formula  space group  method  molybdenum electric field gradient (V_zz) [×10²¹ V/m²]  Mo quadrupolar asymmetry parameter η_Q  magnitude of C_Q(Mo) [MHz]  Mo NQR frequency ν_NQR (highest line) [MHz]
triclinic Ba4 Mo1 O12 Pu3  P-1  r²SCAN+U  -9.71  0.20  5.16  1.54